Simulation summary

With HSE06, we obtain for Zn in place of Ga at the interface of Ag(110) on GaAs(110) (2.2×10¹⁴ per cm²) (remark: an idealized interface; the same calculation in r2SCAN failed its lab check on Si and Ge) a Schottky barrier height change for electrons relative to the clean interface of 0.05 eV.
Calculations on Bi_Si at the C49-TiSi2(021)/Si(110) interface (incorporated dose: 0.6x10^14 at/cm2) with r2SCAN (remark: an idealized interface; this method failed its lab check) yield a Schottky barrier height change for electrons relative to the clean interface of -0.06 eV.
With r2SCAN, we obtain for N in place of C at the interface of Ti(0001) on 4H-SiC(0001) (0.76×10¹⁴ per cm²) (remark: carriers limit the shift; an idealized interface; this method failed its lab check on Si and Ge) a Schottky barrier height change for electrons relative to the clean interface of -0.08 eV.